Computed values

Formula, Space group, Theory, Orientation-averaged linear thermal expansion coefficient αL(300 K) [ppm/K], Thermodynamic Grüneisen parameter γth at room temperature, Heat capacity at room temperature under constant pressure [J/(mol K)], Entropy S at T = 298.15 K [J/(mol K)], ⟨ε∞⟩, Polarization-averaged long-wavelength refractive index
NbAlSrBaO₆, F4̄3m, PBEsol, 8.468, 1.681, 198.6, 202.5, 4.795, 2.190